DFT results

r2SCAN+rVV10 run on Br8Mg3Tl2 in C2/m finished: conventional cell volume = 813.5 Å³, number of formula units Z = 2
DFT (r2SCAN) run on Au2InPdSb2 in P-4m2 finished: unit-cell volume (Z = 1) = 138.3 Å³
PET-OMat-S (machine-learned potential) run on Mn3Ta5 in P4/mmm finished: unit cell volume = 123.0 Å³, number of atoms in the cell = 8
vdW-DF3-opt2 run on LaSbSe in Pnma finished: unit cell volume = 339.8 Å³, number of atoms in the cell = 12, volume per atom = 28.32 Å³
DFT (LDA) run on zinc-blende AlP in F-43m finished: cell volume = 160.7 Å³, number of formula units Z = 4, volume per atom = 20.09 Å³
DFT-PBEsol run on AlCW2 in Cm finished: unit-cell volume = 103.5 Å³, number of atoms in the cell = 8
DFT (r2SCAN) run on V4Pd5 in I4/mmm finished: unit cell volume (Z = 2) = 260.3 Å³
DFT (r2SCAN) run on PPd4 in Pm finished: conventional cell volume (Z = 3) = 222.4 Å³